DFT results

DFT (r2SCAN) gives a (0001)-oriented LaPdAs surface (P6_3/mmc, No. 194) (terminated by a half-occupied layer of La, with PdAs beneath) a surface energy σ of 1.3 J m-2. r2SCAN+rVV10 predicts that K2HgGeCl6 (R3, No. 146) has an energy above the hull (EAH) of 66 meV atom⁻¹, an atomisation energy per atom of 2.90 eV atom⁻¹, a D_calc of 3.44 g/cc and a formation energy with SOC of -1.445 eV atom⁻¹. DFT (r2SCAN) gives Sr2Au4Ga3Sn (P-4m2, No. 115) an imaginary part of the interband dielectric function at 3 eV of 5.4 and an imaginary part of the interband dielectric function at 5 eV of 5.9. DFT (r2SCAN) predicts that Bi2Cu5B4O14 (P-1, No. 2) has an effective valence band density of states (300 K) of 6.8e+20 cm⁻³, an energy separation to the next valence band of the same spin of 0.05 eV and an energy distance to the opposite-spin VBM of 0.01 eV. DFT (r2SCAN) gives the (-121) surface of Y5TaWO12 (P-1) a surface energy σ of 1.2 J m-2. r2SCAN+rVV10 with HSE06 band edges predicts that Mg on Li's site in LiAlTe2 (I-42d) has an ε(1+/1−) − Ev of 2.67 eV and an Ec − ε(1+/1−) of 0.42 eV. DFT (r2SCAN) predicts that La2Pd8P (Amm2, No. 38) has an average QTAIM atomic volume of La of 20.9 Å^3, an average QTAIM atomic volume of Pd of 18.3 Å^3 and an average QTAIM atomic volume of P of 15.3 Å^3. r2SCAN+rVV10 predicts that Bi5Ga3Cl12 (R-3c, No. 167) has a dNN(Ga–Cl) of 2.18 angstrom and a distance between nearest bismuth atoms of 3.02 angstrom. r2SCAN+U gives FeScF6 (R-3, No. 148) an iron electric field gradient (Vzz) of -0.24 ×10²¹ V/m², an asymmetry parameter η of the Fe EFG tensor of 0.00, a scandium electric field gradient (Vzz) of -0.23 ×10²¹ V/m², an asymmetry parameter η of the Sc EFG tensor of 0.00, a magnitude of CQ(Sc) of 1.21 MHz and a highest ν_NQR(Sc) of 0.260 MHz. DFT (r2SCAN) predicts that Ti3InN (C2/m, No. 12) has a n(Ti 3d) per atom summed over filled states of 2.8, an occupied Ti 3d band centre relative to EF of -1.83 eV, a n(In 5s) per atom summed over filled states of 1.2, an occupied In 5s band centre relative to EF of -6.20 eV, a n(In 5p) per atom summed over filled states of 2.5 and an occupied In 5p band centre relative to EF of -2.76 eV. r2SCAN+rVV10 predicts that CuBe2GaTe4 (I-4, No. 82) (temperature: 300) has a lattice contribution to the thermal conductivity at room temperature, maximized over direction (Boltzmann equation, r2SCAN functional) of 19.42 W/m·K, an isotope-pure κph at room temperature, averaged over directions (BTE, r2SCAN) of 19.84 W/m·K, a τ_4ph⁻¹/τ_tot⁻¹ for heat-carrying modes (r2SCAN-BTE, T = 300 K) of 9.1 %, a phonon mean-free-path at a normalised accumulated thermal conductivity of 0.5 at room temperature (Peierls–Boltzmann equation, r²SCAN) of 230.4 nm, a lattice contribution to the thermal conductivity along a at room temperature (Boltzmann transport, r2SCAN functional) of 19.42 W/m·K and a κph(300 K) parallel to b from the Peierls–Boltzmann equation at the r²SCAN level of 19.42 W/m·K. DFT-PBEsol gives HfV2InC (P4/mmm, No. 123) a calculated band gap of 0.0 eV.